Calculated properties

LaCu2Ga3 (space group P6/mmm) by PBEsol -> resistivity at 300 K 16.3 μΩ cm
Li₃Ni₇P₄ (space group C2/m) by r2SCAN -> resistivity at 300 K 41.0 μΩ cm
beta-WB by PBEsol + SOC -> resistivity at 300 K 14.0 μΩ cm [measured: resistivity = 25 μΩ cm (β, orthorhombic Bf CrB-type)]
EuZn2As2 (space group P-3m1) by PBEsol -> resistivity at 300 K 36.0 μΩ cm
EuCuSn2 (space group Cmcm) by PBEsol -> resistivity at 300 K 42.0 μΩ cm
Ba₂Mg₁₆Al (space group R3m) by r2SCAN -> resistivity at 300 K 39.0 μΩ cm
LaZnGa₆ (space group P4/mmm) by r2SCAN -> resistivity at 300 K 17.0 μΩ cm
YPt2Al (space group P63/mmc) by r2SCAN -> resistivity at 300 K 18.1 μΩ cm
Rh₃Pt (space group Pm3̄m) by PBEsol -> resistivity at 300 K 5.3 μΩ cm
SrFeNiAs2 (space group I-4m2) by PBEsol -> resistivity at 300 K 77.0 μΩ cm
FeCoRh₄Ga₂ (space group P4/mmm) by PBEsol -> resistivity at 300 K 6.5 μΩ cm
orthorhombic Fe3B (space group Pnma) by PBEsol -> resistivity at 300 K 98.0 μΩ cm
Nd₃Pt₂ (space group R3̄) by r2SCAN -> resistivity at 300 K 210.0 μΩ cm
Er₄YAl₁₅ (space group R3̄m) by r2SCAN -> resistivity at 300 K 18.0 μΩ cm
Rh₂Sb (space group Pnma) by PBEsol + SOC -> resistivity at 300 K 68.0 μΩ cm
TaRuPtNi (space group Pmmm) by r2SCAN -> resistivity at 300 K 21.4 μΩ cm